Computed values

Task: estimate the DFT-r2SCAN result for Ti2VIr2CuAl2 (P-4m2).
Answer: d(log moment)/d(log volume) 0.78 and bulk modulus 194 GPa

Task: estimate the DFT-r2SCAN result for Zr₁₀CrSb₄As (I422).
Answer: d(log moment)/d(log volume) 1.70 and bulk modulus 116 GPa

Q: What does DFT-r2SCAN give for ZrCoRhSn (F-43m)?
A: The d(log moment)/d(log volume) is 0.46 and the bulk modulus is 168 GPa.

Q: What does r2SCAN+rVV10 give for MnAlTe₄ (P2/m)?
A: The d(log moment)/d(log volume) is 0.23 and the bulk modulus is 33.2 GPa.

Q: What does DFT-r2SCAN give for Sm₃Co₃Ga (Cmcm) (remark: 4f moments left out)?
A: The d(log moment)/d(log volume) is 1.52 and the bulk modulus is 73.1 GPa.

Q: What does DFT-r2SCAN give for Ti9Zn2Al (P4/mmm)?
A: The d(log moment)/d(log volume) is 7.31 and the bulk modulus is 108 GPa.

Q: What does DFT-r2SCAN give for FePd5P (P4/mmm)?
A: The d(log moment)/d(log volume) is 0.08 and the bulk modulus is 183 GPa.

Q: What does DFT-r2SCAN give for Cu₂MnCr₃S₈ (Pmna)?
A: The d(log moment)/d(log volume) is 0.71 and the bulk modulus is 96.0 GPa.

Task: estimate the DFT-r2SCAN result for La3Co2Si3 (P21/m).
Answer: d(log moment)/d(log volume) 3.44 and bulk modulus 53.3 GPa

Task: estimate the DFT-r2SCAN result for MnTiNbSe4 (P1).
Answer: d(log moment)/d(log volume) 0.74 and bulk modulus 64.1 GPa

Task: estimate the DFT-r2SCAN result for Fe₅Ge (Cmmm).
Answer: d(log moment)/d(log volume) 0.59 and bulk modulus 164 GPa

Q: What does DFT-r2SCAN give for La₅Zn₂Al (I4/mcm)?
A: The d(log moment)/d(log volume) is 11.9 and the bulk modulus is 32.9 GPa.